r2SCAN run on Ru3ZnSi2 (P4/mmm) finished: cell volume (6 atoms) = 76.14 Å³, volume per atom = 12.69 Å³
HISS+SOC run on Ag2In2Te3Se (C2) finished: cell volume (16 atoms) = 515.1 Å³
r2SCAN run on Ba2LaRuO6 (C2/m) finished: cell volume = 313.6 Å³, number of atoms in the cell = 20
r2SCAN run on Na₇O₂Cl₃ (I4/mmm, No. 139) finished: cell volume (24 atoms) = 451.0 Å³, volume per atom = 18.79 Å³
PBE run on cadmium tin nitride (R3m, No. 160) finished: cell volume (hexagonal axes) = 195.7 Å³, number of atoms in the cell = 12
r2SCAN run on Ca₂Sc₂Sb₂O (I4/mmm, No. 139) finished: cell volume = 318.2 Å³, number of formula units Z = 2
r2SCAN run on Fe₅NiB₂ (I4/mcm, No. 140) finished: cell volume = 318.4 Å³, number of formula units Z = 4, volume per atom = 9.950 Å³
r2SCAN run on Ba₂NiRh₂ (Immm, No. 71) finished: cell volume (Z = 2) = 234.6 Å³, volume per atom = 23.46 Å³
r2SCAN run on Pb₃MgSe₄ (R3̄m, No. 166) finished: cell volume (hexagonal axes, Z = 3) = 652.6 Å³
PBE run on Ni₃GaAl₃Si₂ (I4̄m2, No. 119) finished: cell volume = 260.5 Å³, number of atoms in the cell = 18, volume per atom = 14.47 Å³
LC-ωPBE run on Li₂SnSSe₂ (Imm2, No. 44) finished: cell volume = 282.1 Å³, number of formula units Z = 2, volume per atom = 23.51 Å³
PBEsol run on Sr₂ZrTiO₆ (I4/m, No. 87) finished: cell volume (20 atoms) = 255.2 Å³
MS2 run on antifluorite Mg2Ge (Fm-3m) finished: cell volume (Z = 4) = 258.0 Å³
PBEsol run on NaBa₄TlN₂ (Cm, No. 8) finished: cell volume (16 atoms) = 490.6 Å³, volume per atom = 30.66 Å³
PET-MAD-S 1.6 (machine-learned potential) run on Au3PSe4 (Pmn21) finished: cell volume (Z = 2) = 389.7 Å³
PBE+D3(BJ) run on B₄N₃P (R3̄m, No. 166) finished: cell volume (hexagonal axes, Z = 6) = 524.9 Å³
PBEsol run on Cs₂KCrBr₆ (Fm3̄m, No. 225) finished: cell volume = 1370 Å³, number of atoms in the cell = 40
r2SCAN run on SrYO(BO3) (Amm2) finished: cell volume (84 atoms) = 1142 Å³, volume per atom = 13.60 Å³
PBE run on TiNbO₄ (Cmmm, No. 65) finished: cell volume = 136.2 Å³, number of formula units Z = 2, volume per atom = 11.35 Å³
PBE+D4 run on bismuth antimonide (P6₃mc, No. 186) finished: cell volume = 161.7 Å³, number of formula units Z = 2, volume per atom = 40.42 Å³
r2SCAN run on VWP₂ (P3̄m1, No. 164) finished: cell volume (4 atoms) = 55.20 Å³, volume per atom = 13.80 Å³
PET-OMat-S (machine-learned potential) run on PtPd₂Ge₄ (P1̄, No. 2) finished: cell volume (7 atoms) = 123.1 Å³
r2SCAN run on Pt₂Pd₂GeSi₃ (Pm, No. 6) finished: cell volume (8 atoms) = 122.3 Å³, volume per atom = 15.29 Å³
HSE06 run on magnesium germanium nitride (R3̄m, No. 166) finished: cell volume (hexagonal axes) = 111.9 Å³, number of atoms in the cell = 12